* cubic Li3SbO3 (I-43m, no. 217): r2SCAN shifted to the HSE06 gap direct optical absorption onset E_onset at 10 μm⁻¹ 4.13 eV, α_dir(589 nm) 0.00 per μm, ideal PCE at 0.5 μm absorber thickness (direct transitions only) 0.0 %
* orthorhombic Al5Pt4Sr2 (Fmmm, no. 69): r2SCAN (remark: metallic, and in good metals electrons carry most of the heat) Pugh's ratio B/G 3.32, longitudinal wave speed c_L 3.83 km s⁻¹, sound velocity v_T (shear mode) 1.78 km s⁻¹, v_m 2.00 km s⁻¹, characteristic Debye temperature Θ 216 K, minimum phonon thermal conductivity 0.54 W/m·K
* cubic Cs3TeF (Pm-3m, no. 221): HSE06 calculated minimum direct energy gap 3.16 eV, calculated band gap with SOC 2.92 eV, calculated lowest direct bandgap including spin-orbit interaction 2.92 eV
* triclinic C3H4KN9O3 (P-1, no. 2): r2SCAN+rVV10 E_above_hull 457 meV per atom, energy of cohesion 4.40 eV/atom, calculated density 1.93 g/cm³